Simulation summary

Ca1 Ge1 N4 Si1 Zn1 in I-4
functional: PBE0
unit cell volume: 190.1 Å³
number of atoms in the cell: 16
volume per atom: 11.88 Å³

Rh1 Si1 Ta4 in I422
functional: optB86b-vdW
cell volume V (Z = 2): 198.9 Å³

Hg2 Se3 Zn1 in P-3m1
functional: PBEsol
cell volume V (6 atoms): 128.2 Å³
volume per atom: 21.36 Å³

AuSn5P4 in I4/mmm
functional: PET-OMat-S (machine-learned potential)
cell volume (20 atoms): 447.1 Å³
volume per atom: 22.36 Å³

In3 Mg1 in Pm-3m
functional: PBE
conventional cell volume (Z = 1): 104.0 Å³

Mo3 Te8 W1 in P-6m2
functional: rVV10
cell volume: 319.2 Å³
number of formula units Z: 1

In2 Pb1 Te4 in P4/nbm
functional: r2SCAN+rVV10
cell volume V: 479.9 Å³
number of formula units Z: 2

ordered Ge0.375Si0.625 in R3m
functional: GFN1-xTB (tight binding)
unit cell volume (hexagonal axes): 546.6 Å³
number of atoms in the cell: 24

Au1 Pd2 Te6 in P-31m
functional: optB86b-vdW
unit-cell volume: 226.6 Å³
number of formula units Z: 1
volume per atom: 25.18 Å³

MgSc2N in P63/mmc
functional: PBEsol
unit cell volume: 139.8 Å³
number of atoms in the cell: 8

strontium thioindate (SrIn2S4) in I422
functional: LDA
unit cell volume: 341.6 Å³
number of atoms in the cell: 14
volume per atom: 24.40 Å³

stannic sulfide (SnS2) in I-42d
functional: LDA
volume of the unit cell (12 atoms): 300.4 Å³
volume per atom: 25.03 Å³

Br6 Cs1 Rb1 Sn1 in F-43m
functional: PBE+D3(BJ)
volume of the conventional unit cell: 1255 Å³
number of formula units Z: 4

Co4 Cr3 in I4/mmm
functional: PBEsol
remark: doubtful: it relaxed to a cell whose proportions differ from the given one's by over 8%
volume of the conventional unit cell (14 atoms): 149.5 Å³

Al1 Ge1 Hf4 in I422
functional: PBEsol
conventional cell volume (12 atoms): 230.2 Å³
volume per atom: 19.19 Å³

Ni3 O4 Zn1 in R-3m
functional: PET-OMat-S (machine-learned potential)
unit cell volume (hexagonal axes): 231.6 Å³
number of atoms in the cell: 24

Y4TiRh5 in P4/mmm
functional: r²SCAN
unit-cell volume: 188.6 Å³
number of formula units Z: 1

Cs1 F4 Li1 Zn1 in P4/mmm
functional: r²SCAN
unit cell volume (7 atoms): 113.0 Å³
volume per atom: 16.14 Å³

ordered AlAs0.25Sb0.75 in Pmm2
functional: PET-OMat-S+D3(BJ) (machine-learned potential)
cell volume V: 219.3 Å³
number of atoms in the cell: 8

Fe3 Ge4 Mn1 in R3
functional: PET-OMat-S (machine-learned potential)
unit-cell volume (hexagonal axes, 24 atoms): 311.2 Å³
volume per atom: 12.97 Å³

CoCl2·6H2O in C2/m
functional: r2SCAN+U+rVV10
cell volume: 386.8 Å³
number of formula units Z: 2
volume per atom: 9.210 Å³

Ca1 K2 O7 Ta2 in I4/mmm
functional: r²SCAN
cell volume V (24 atoms): 339.3 Å³

Ge3 Hf3 N8 in P-6
functional: PBE
volume of the conventional unit cell (14 atoms): 209.2 Å³
volume per atom: 14.94 Å³

TaAlSi in P21/m
functional: CHGNet 0.3.0 (machine-learned potential)
volume of the conventional unit cell (Z = 8): 374.2 Å³

La4Ag2InGa in R-3m
functional: BEEF-vdW
unit cell volume (hexagonal axes): 701.8 Å³
number of formula units Z: 3

tetragonal iron hemiboride
functional: HSE06+D3
unit cell volume (12 atoms): 109.3 Å³

Ca1 O2 Ru2 S4 in C2
functional: SCAN+rVV10
cell volume V (18 atoms): 295.9 Å³

zircon-type erbium vanadate
functional: optB86b-vdW
unit cell volume (Z = 4): 313.0 Å³

Sc3GaN4 in P4/mmm
functional: PBEsol
cell volume: 86.68 Å³
number of formula units Z: 1
volume per atom: 10.84 Å³

O1 Sn3 Zr5 in P6_3/mcm
functional: r²SCAN
cell volume (Z = 2): 356.0 Å³

Bi1 Cs1 N1 in C2/m
functional: PET-OMAD-S (machine-learned potential)
conventional cell volume: 459.3 Å³
number of atoms in the cell: 12
volume per atom: 38.27 Å³

Li3 Pb1 Pd4 in Cmmm
functional: r²SCAN
volume of the unit cell: 238.9 Å³
number of atoms in the cell: 16
volume per atom: 14.93 Å³